1. Li$_4$ClF$_3$ in Pm$\bar{3}$m, cubic: MACE-MPA-0 (machine-learned potential) volume of the unit cell (8 atoms) 89.50 Å³, volume per atom 11.19 Å³
2. TlHBr2 in I4/mcm: MACE-MPA-0 (machine-learned potential) volume of the unit cell 487.5 Å³, number of formula units Z 4
3. Al$_3$Mn$_3$SiGe$_2$ in Fmm2, orthorhombic: DFT-HSE06 volume of the unit cell (Z = 4) 443.4 Å³
4. Mo$_4$MgCa$_3$O$_{16}$ in C2, monoclinic: PET-MAD-S 1.6 (machine-learned potential) volume of the unit cell 587.9 Å³, number of atoms in the cell 48, volume per atom 12.25 Å³
5. BiCuO$_2$ in P3m1, trigonal: DFT-PBE volume of the unit cell 66.96 Å³, number of atoms in the cell 4, volume per atom 16.74 Å³
6. W$_2$Zn$_3$O$_9$ in P2$_1$/m, monoclinic: DFT-HSE06 volume of the unit cell (Z = 2) 425.3 Å³
7. Zn4SSeTe2 in P3m1: revPBE volume of the unit cell 211.1 Å³, number of atoms in the cell 8
8. ZnCdSe$_2$ in Pmn2$_1$, orthorhombic: DFT-HSE06 volume of the unit cell 207.1 Å³, number of formula units Z 2